{"formula": "Ti3Au on amorphous HfSiO4", "xc": "r²SCAN with HSE06 band edges", "remark": "a learned potential made the glass; doubtful", "Schottky barrier Φp [eV]": 4.75}
{"formula": "crystalline TiWC2 on amorphous HfSiO4 with 4.5 O/nm² between them", "xc": "r²SCAN with HSE06 band edges", "remark": "a learned potential made the glass; doubtful", "Schottky barrier Φp [eV]": 4.599}
{"formula": "a-Tb₀.₇Ba₀.₃O₀.₉₈N₀.₂₅ on 4H-SiC", "xc": "r²SCAN with hybrid band edges", "remark": "a learned potential made the glass; 4f levels left out", "valence-edge offset (barrier for holes) [eV]": 0.16}
{"formula": "a-Al₂O₃ with an AlAu metal gate", "xc": "r²SCAN with HSE06 band edges", "remark": "a learned potential made the glass; doubtful", "Schottky barrier Φp [eV]": 4.32}
{"formula": "amorphous Ga0.6Ge0.4O1.24N0.31 on GaN", "xc": "r²SCAN with hybrid band edges", "remark": "a learned potential made the glass", "valence-edge offset (barrier for holes) [eV]": 0.575}
{"formula": "NiSi₂(110)/single-layer PbI₂ junction", "xc": "r²SCAN+rVV10 with HSE06 band edges", "remark": "this method failed a lab check: a barrier's change between two contacts, against spectra", "Schottky barrier Φp [eV]": 2.286}
{"formula": "crystalline WYN2 on amorphous Al2O3 with 7 O/nm² between them", "xc": "r²SCAN with HSE06 band edges", "remark": "a learned potential made the glass; doubtful", "Schottky barrier Φp [eV]": 4.171}
{"formula": "NiAl(110)/single-layer PbI₂ junction", "xc": "r²SCAN+rVV10 with HSE06 band edges", "remark": "this method failed a lab check: a barrier's change between two contacts, against spectra", "Schottky barrier Φp [eV]": 2.13}
{"formula": "Bi(0001)/single-layer BiOI junction", "xc": "r²SCAN+rVV10 with HSE06 band edges", "remark": "this method failed a lab check: a barrier's change between two contacts, against spectra", "Schottky barrier Φp [eV]": 2.38}
{"formula": "amorphous Tm0.7Sc0.3O1.5 on GaN", "xc": "r²SCAN with hybrid band edges", "remark": "a learned potential made the glass; 4f levels left out", "valence-edge offset (barrier for holes) [eV]": 1.24}
{"formula": "Cu3Bi on amorphous ZrO2", "xc": "r²SCAN with HSE06 band edges", "remark": "a learned potential made the glass; doubtful", "Schottky barrier Φp [eV]": 3.678}
{"formula": "a-ZrO₂ with a Ru₃Ta metal gate", "xc": "r²SCAN with HSE06 band edges", "remark": "a learned potential made the glass; doubtful", "Schottky barrier Φp [eV]": 3.61}
{"formula": "a-HfSiO₄ with a crystalline Zr₃AlN₄ metal gate, with 4.5 interfacial O atoms per nm²", "xc": "r²SCAN with HSE06 band edges", "remark": "a learned potential made the glass; doubtful", "Schottky barrier Φp [eV]": 4.593}
{"formula": "P6/mmm SrAg5(10-10) on Pbca PdSe2(001)", "xc": "r²SCAN+rVV10 with HSE06 band edges", "remark": "this method failed a lab check: a barrier's change between two metals on one substrate", "Schottky barrier Φp [eV]": 0.31}
{"formula": "a-HfO₂ with a crystalline Cu₃Ir metal gate", "xc": "r²SCAN with HSE06 band edges", "remark": "a learned potential made the glass; doubtful", "Schottky barrier Φp [eV]": 3.122}
{"formula": "a-La₀.₆Si₀.₄O₁.₇ on 4H-SiC", "xc": "r²SCAN with hybrid band edges", "remark": "a learned potential made the glass", "valence-edge offset (barrier for holes) [eV]": 1.732}
{"formula": "a-Al₂O₃ with a Ni₃Au metal gate", "xc": "r²SCAN with HSE06 band edges", "remark": "a learned potential made the glass; doubtful", "Schottky barrier Φp [eV]": 3.84}
{"formula": "IrRe on amorphous Al2O3", "xc": "r²SCAN with HSE06 band edges", "remark": "a learned potential made the glass; doubtful", "Schottky barrier Φp [eV]": 3.597}
{"formula": "a-ZrO₂ with a CuIr metal gate", "xc": "r²SCAN with HSE06 band edges", "remark": "a learned potential made the glass; doubtful", "Schottky barrier Φp [eV]": 3.612}
{"formula": "a-HfO₂ with a crystalline Mo₃Pt metal gate", "xc": "r²SCAN with HSE06 band edges", "remark": "a learned potential made the glass; doubtful", "Schottky barrier Φp [eV]": 3.827}
{"formula": "a-ZrO₂ with a Mo₃Ni metal gate", "xc": "r²SCAN with HSE06 band edges", "remark": "a learned potential made the glass; doubtful", "Schottky barrier Φp [eV]": 3.834}
{"formula": "a-HfO₂ with a crystalline IrRu metal gate, with 2 interfacial O atoms per nm²", "xc": "r²SCAN with HSE06 band edges", "remark": "a learned potential made the glass; doubtful", "Schottky barrier Φp [eV]": 2.931}
{"formula": "a-Al₂O₃ with a crystalline Nb₃Al metal gate, with 7 interfacial O atoms per nm²", "xc": "r²SCAN with HSE06 band edges", "remark": "a learned potential made the glass; doubtful", "Schottky barrier Φp [eV]": 4.255}
{"formula": "a-HfSiO₄ with a Mo₃Pt metal gate", "xc": "r²SCAN with HSE06 band edges", "remark": "a learned potential made the glass; doubtful", "Schottky barrier Φp [eV]": 4.41}
{"formula": "a-Al₂O₃ with a crystalline VWN₂ metal gate, with 2 interfacial O atoms per nm²", "xc": "r²SCAN with HSE06 band edges", "remark": "a learned potential made the glass; doubtful", "Schottky barrier Φp [eV]": 4.044}
{"formula": "a-Ca₀.₇La₀.₃O₁.₁₅ on GaN", "xc": "r²SCAN with hybrid band edges", "remark": "a learned potential made the glass", "valence-edge offset (barrier for holes) [eV]": 0.518}
{"formula": "a-HfO₂ with a largely disordered Ti₃Sc metal gate, with 4.5 interfacial O atoms per nm²", "xc": "r²SCAN with HSE06 band edges", "remark": "a learned potential made the glass; doubtful", "Schottky barrier Φp [eV]": 4.578}
{"formula": "a-ZrO₂ with an InPt metal gate", "xc": "r²SCAN with HSE06 band edges", "remark": "a learned potential made the glass; doubtful", "Schottky barrier Φp [eV]": 3.66}
{"formula": "a-Al₂O₃ with a crystalline TaC metal gate, with 2 interfacial O atoms per nm²", "xc": "r²SCAN with HSE06 band edges", "remark": "a learned potential made the glass; doubtful", "Schottky barrier Φp [eV]": 3.77}
{"formula": "crystalline W3Ru on amorphous ZrO2 with 4.5 O/nm² between them", "xc": "r²SCAN with HSE06 band edges", "remark": "a learned potential made the glass; doubtful", "Schottky barrier Φp [eV]": 3.42}
{"formula": "a-ZrO₂ with a crystalline Mo₃YC₄ metal gate, with 2 interfacial O atoms per nm²", "xc": "r²SCAN with HSE06 band edges", "remark": "a learned potential made the glass; doubtful", "Schottky barrier Φp [eV]": 4.064}
{"formula": "a-Al₂O₃ with a crystalline TaN metal gate, with 2 interfacial O atoms per nm²", "xc": "r²SCAN with HSE06 band edges", "remark": "a learned potential made the glass; doubtful", "Schottky barrier Φp [eV]": 2.993}